## LuY2Co9 (R-3m)
r2SCAN meta-GGA results
DOS near EF (about ±0.4 eV): 0.888 states/eV per atom
spin polarization near EF: -57.94 %
largest local magnetic moment (spin contribution): 1.771 Bohr magnetons

## V11Co (Immm)
r²SCAN+rVV10 results
remark: doubtful: the average over energy may be far from the value at the Fermi level itself, and can even change the other way
DOS near EF (about ±0.4 eV): 1.231 states/eV per atom

## In2Au3PdCa2 (P3m1, #156)
MS-B86bl results
DOS near EF (about ±0.4 eV): 0.424 states/eV per atom

## ZnRh9Nb2 (P4/mmm, #123), Ti incorporated on the Nb sublattice, doped with 25% titanium
r2SCAN meta-GGA results
DOS near EF (about ±0.4 eV): 0.803 states/eV per atom